Simulation summary

r2SCAN+rVV10 gives Rb2S5(010) [P212121, orthorhombic] (outermost layer a half layer of Rb2S2, subsurface S, S, S, RbS, RbS, S, S, S and Rb2S2) a surface energy per unit area of 0.3 J m-2.
DFT-r2SCAN predicts that gamma-Ge3N4(100) [Fd-3m, cubic] has a surface energy per unit area of 1.9 J m-2.
DFT-PBEsol predicts that AcIn3(111) [Pm-3m, cubic] has a surface energy per unit area of 0.7 J m-2.
DFT-r2SCAN gives BiO2Zr2(001) [I4/mmm, tetragonal] (outermost layer a half layer of Bi, subsurface Zr) a surface energy per unit area of 0.9 J m-2.
DFT-r2SCAN gives orthorhombic-I O2Zr(001) (outermost layer O, subsurface O and Zr) a surface energy per unit area of 1.8 J m-2. As measured, O2Zr (monoclinic, P21/c) has a mean surface energy of 3.4 J/m² (surface enthalpy, anhydrous surface, averaged over facets, calorimetry on nanoparticles).
r2SCAN+rVV10 predicts that BH6P(02-21) [R3, rhombohedral] has a surface energy per unit area of 0.2 J m-2.
vdW-DF-cx predicts that β-HNSr(010) (9.7 Å film) (remark: doubtful: it includes the strain energy of another functional's geometry) has a surface energy per unit area of 0.9 J m-2.
DFT-r2SCAN gives InRu5U2(201) [Pbam, orthorhombic] a surface energy per unit area of 1.6 J m-2.
DFT-r2SCAN gives monoclinic Cr3Te4(100) a surface energy per unit area of 0.2 J m-2.
DFT-r2SCAN gives Ag5Cu(010) [Cm, monoclinic] (8.5 Å film) a surface energy per unit area of 1.1 J m-2.
r2SCAN+U gives Ca2Co3O8(01-1) [P-1, triclinic] (outermost layer O, subsurface O and CaCo) a surface energy per unit area of 1.1 J m-2.
DFT-r2SCAN predicts that wurtz-stannite Ag2GeHgS4(010) has a surface energy per unit area of 0.2 J m-2.
DFT-r2SCAN predicts that AlFe6Sn(111) [P4/mmm, tetragonal] has a surface energy per unit area of 1.8 J m-2.
r2SCAN+U predicts that double perovskite CoMnNd2O6(10-1) (outermost layer O, subsurface O and O) has a surface energy per unit area of 1.6 J m-2.
DFT-r2SCAN gives the (131) surface of Ti5TaC6 [C2/m] a surface energy per unit area of 1.7 J m-2.
DFT-r2SCAN predicts that GeS6Zn4(106) [I-42d, tetragonal] (remark: may be polar) has a surface energy per unit area of 0.7 J m-2.